{"formula": "tetragonal In2TeSe", "sg": "P4mm, tetragonal", "xc": "r2SCAN+rVV10", "unit cell volume [Å³]": 110.1, "number of formula units Z": 1}
{"formula": "triclinic Ge16IF31", "sg": "P1, triclinic", "xc": "r2SCAN+D4", "unit cell volume (48 atoms) [Å³]": 835.7}
{"formula": "tetragonal AgIn3P2Se2", "sg": "P-4m2, tetragonal", "xc": "r2SCAN", "unit cell volume [Å³]": 215.2, "number of atoms in the cell": 8}
{"formula": "Hf2VCN2", "sg": "P3m1", "xc": "MACE-MPA-0 (machine-learned potential)", "unit cell volume [Å³]": 65.69, "number of formula units Z": 1}
{"formula": "orthorhombic potassium sodium selenide KNaSe3", "sg": "Cmc2_1, orthorhombic", "xc": "r2SCAN+rVV10", "unit cell volume [Å³]": 541.4, "number of atoms in the cell": 20}
{"formula": "cubic stannic sulfide", "sg": "Fd-3m, cubic", "xc": "PBE", "unit cell volume [Å³]": 1172, "number of formula units Z": 16}
{"formula": "cubic barium gallium tantalum oxide Ba2GaTaO6", "sg": "Fm-3m, cubic", "xc": "PBEsol", "unit cell volume [Å³]": 518.5, "number of atoms in the cell": 40}
{"formula": "trigonal KB4O6", "sg": "P-3, trigonal", "xc": "r2SCAN", "unit cell volume (Z = 2) [Å³]": 261.6, "volume per atom [Å³]": 11.89}
{"formula": "GeSi3C3Sn", "sg": "P3m1", "xc": "PET-OMat-S (machine-learned potential)", "unit cell volume [Å³]": 113.9, "number of atoms in the cell": 8}
{"formula": "MnRhIr", "sg": "P4/mmm", "xc": "r2SCAN", "unit cell volume [Å³]": 82.56, "number of atoms in the cell": 6, "volume per atom [Å³]": 13.76}
{"formula": "monoclinic SrSnP2O8", "sg": "C2/m, monoclinic", "xc": "SevenNet-l3i5 (machine-learned potential)", "unit cell volume [Å³]": 334.7, "number of formula units Z": 2}
{"formula": "trigonal Ga2Al2N3P", "sg": "P3m1, trigonal", "xc": "LDA", "unit cell volume (Z = 1) [Å³]": 99.89}
{"formula": "tetragonal indium aluminum phosphide InAlP2", "sg": "P-4m2, tetragonal", "xc": "r2SCAN", "unit cell volume [Å³]": 183.6, "number of formula units Z": 2, "volume per atom [Å³]": 22.95}
{"formula": "monoclinic zirconium tungsten oxide ZrW2O7", "sg": "P2_1/c, monoclinic", "xc": "r2SCAN+rVV10", "unit cell volume (Z = 8) [Å³]": 932.8}
{"formula": "monoclinic gallium aluminum oxide Ga3AlO6", "sg": "Cm, monoclinic", "xc": "PET-OMAD-S (machine-learned potential)", "unit cell volume [Å³]": 206.7, "number of atoms in the cell": 20, "volume per atom [Å³]": 10.33}
{"formula": "cubic intermetallic Mg3Al", "sg": "Pm-3m, cubic", "xc": "r2SCAN", "unit cell volume [Å³]": 82.12, "number of atoms in the cell": 4}
{"formula": "α-Rb2Te", "sg": "Pnma", "xc": "PBEsol", "unit cell volume [Å³]": 536.3, "number of formula units Z": 4, "volume per atom [Å³]": 44.69}
{"formula": "Ba2Hf2(O2)F10", "sg": "C2/m", "xc": "r2SCAN+rVV10", "unit cell volume (Z = 2) [Å³]": 450.9}
{"formula": "B-ditantalum pentoxide", "xc": "r2SCAN+D3(BJ)", "unit cell volume [Å³]": 331.9, "number of formula units Z": 4}
{"formula": "trigonal antimony selenide iodide", "sg": "P3m1, trigonal", "xc": "LDA", "unit cell volume (3 atoms) [Å³]": 91.36, "volume per atom [Å³]": 30.45}
{"formula": "tetragonal intermetallic NbCr7", "sg": "I4/mmm, tetragonal", "xc": "r2SCAN-L", "unit cell volume (16 atoms) [Å³]": 194.3}
{"formula": "CuGeO3", "sg": "C2/m", "xc": "r2SCAN+D3(BJ)", "remark": "not the ground state", "unit cell volume [Å³]": 225.3, "number of atoms in the cell": 20}
{"formula": "InPSnS", "sg": "R3m", "xc": "PET-OMat-S (machine-learned potential)", "unit cell volume (hexagonal axes, 12 atoms) [Å³]": 326.2, "volume per atom [Å³]": 27.19}
{"formula": "AlB2-type YB2", "sg": "P6/mmm", "xc": "PBEsol", "unit cell volume [Å³]": 35.47, "number of formula units Z": 1, "volume per atom [Å³]": 11.82}